Computed values

We ran HSE06 on GaZnY2 in Amm2, no. 38 and found that its unit cell volume (8 atoms) is 190.7 Å³.
We ran PBE on CSi3 in P3m1 and found that its unit cell volume (4 atoms) is 59.43 Å³ and its volume per atom is 14.86 Å³.
We ran r2SCAN on PtRuBaO6 in P-31c, no. 163 and found that its unit cell volume (Z = 2) is 272.2 Å³ and its volume per atom is 15.12 Å³.
When AuAgNb16 in C2/m, no. 12 is calculated with PBEsol, the unit cell volume is 629.4 Å³, the number of formula units Z is 2 and the volume per atom is 17.48 Å³.
We ran r2SCAN+rVV10 on NiNb2SeS4 in Cmcm, no. 63 and found that its unit cell volume (32 atoms) is 642.9 Å³.
We ran rev-vdW-DF2 on ordered W0.25Mo0.75Se2 in Imm2, no. 44 and found that its unit cell volume is 506.1 Å³ and its number of atoms in the cell is 24.
We ran PBE+U on Mn3CuK2F12 in R-3m, no. 166 and found that its unit cell volume (hexagonal axes) is 894.2 Å³, its number of atoms in the cell is 54 and its volume per atom is 16.56 Å³.
We ran rev-vdW-DF2 on SnCSi2Te8 in P3m1, no. 156 and found that its unit cell volume (Z = 1) is 685.0 Å³ and its volume per atom is 57.08 Å³.
When Fe12TmC6 in R-3m, no. 166 is calculated with PBE, the unit cell volume (hexagonal axes) is 535.8 Å³ and the number of formula units Z is 3.
We ran HISS on GaPdLi2 in F-43m, no. 216 and found that its unit cell volume (Z = 4) is 222.8 Å³.
When Ni2LuB2C in I4/mmm, no. 139 is calculated with PBEsol, the unit cell volume (Z = 2) is 123.3 Å³.
When TaBaO2N in Cmc21, no. 36 is calculated with r2SCAN+rVV10, the unit cell volume (Z = 8) is 574.0 Å³.